First-principles data

r2SCAN gives SmPtGe2 (Immm) a Pt d DOS at E_F of 0.159 per eV per Pt atom.